Rb<sub>2</sub>Au<sub>2</sub>HfTe<sub>4</sub> (C2/m, #12)
functional: r2SCAN
calculated density: 7.299 g/cm^3
mean NN distance: 3.008 Å
lattice parameter a: 16.37 Å
b-axis length: 4.327 Å
lattice parameter c: 8.593 Å
lattice angle β of the conventional cell: 110.4 deg

SnGeO<sub>4</sub> (I4<sub>1</sub>md, #109)
functional: r2SCAN
calculated density: 6.60 g/cm^3
decomposition energy ΔE<sub>d</sub> (compound minus competing phases): 50 meV atom⁻¹
cohesive energy (E<sub>coh</sub>): 4.88 eV/atom

CaZrNb<sub>2</sub>B<sub>8</sub> (Immm, #71)
functional: r2SCAN
calculated density: 5.590 g/cm^3
mean NN distance: 2.038 Å
lattice parameter a: 3.114 Å
b-axis length: 5.415 Å
lattice parameter c: 14.22 Å
Zr-site bond length averaged over the 18 nearest neighbours: 2.773 Å

a-Se<sub>0.72</sub>Te<sub>0.2</sub>In<sub>0.08</sub>
functional: r2SCAN+rVV10
remark: a learned potential made the glass
mass density (ρ): 4.85 g/cm^3

Ba<sub>6</sub>Bi<sub>3</sub>O<sub>2</sub> (I4/mmm, #139)
functional: r2SCAN+rVV10
calculated density: 6.17 g/cm^3
decomposition energy ΔE<sub>d</sub> (compound minus competing phases): 64 meV atom⁻¹
cohesive energy (E<sub>coh</sub>): 4.20 eV/atom
N(E<sub>F</sub>): 0.54 per eV per atom

Co<sub>2</sub>PtAl<sub>3</sub> (P4/mmm, #123)
functional: r2SCAN
calculated density: 8.862 g/cm^3
mean NN distance: 2.490 Å
lattice parameter a: 2.802 Å
lattice parameter c: 9.402 Å
average distance between Al and its 13 nearest neighbours: 2.642 Å

LiGaCl4 (I-4), at 0.5 GPa
functional: HSE06
calculated density: 2.259 g/cm^3

amorphous hafnium aluminum oxynitride (Hf<sub>0.73</sub>Al<sub>0.27</sub>O<sub>1.427</sub>N<sub>0.292</sub>)
functional: r2SCAN+rVV10
remark: a learned potential made the glass
mass density (ρ): 8.49 g/cm^3

W2Se3S4 (C2)
functional: r2SCAN+rVV10
calculated density: 5.82 g/cm^3
decomposition energy ΔE<sub>d</sub> (compound minus competing phases): 39 meV atom⁻¹
cohesive energy (E<sub>coh</sub>): 4.71 eV/atom

a-Se<sub>0.62</sub>Te<sub>0.25</sub>Ge<sub>0.13</sub>
functional: r2SCAN+rVV10
remark: a learned potential made the glass
mass density (ρ): 4.69 g/cm^3

Ba<sub>3</sub>Ti<sub>20</sub>O<sub>40</sub> (C2/m, #12)
functional: r2SCAN+U
calculated density: 4.36 g/cm^3

Y<sub>3</sub>InO<sub>6</sub> (Ia-3, #206)
functional: r2SCAN
calculated density: 5.47 g/cm^3
decomposition energy ΔE<sub>d</sub> (compound minus competing phases): 30 meV atom⁻¹
cohesive energy (E<sub>coh</sub>): 6.52 eV/atom